DFT results

Compound  Space group  Method  Remark  Magnetic moment per formula unit [μB]
CrTi₂N₃  #15  PBE  another spin order may be lower  1.91
Sn₂NaSb₂  #166  r2SCAN  -  0.00
YCaC  #160  rev-vdW-DF2  -  0.00
Hg₃Te₂F₂  #199  r2SCAN  -  0.00